First-principles data

DFT-r2SCAN gives CuCo2Se4 (C2/m) a formation energy per atom of -0.27 eV per atom.